Computed values

formula	space group	method	electronic specific heat coefficient [mJ/(mol K²)]
TiAgZn2	P4/mmm	PBEsol+DMFT	10.260